Simulation summary

tetragonal NaLi2BrI2 in No. 139, at 4 GPa by DFT (PBEsol) => static εr 9
rhombohedral Sn2Si3C4Ge in No. 160 by MS-PBEl => atomic volume 15 Å3/atom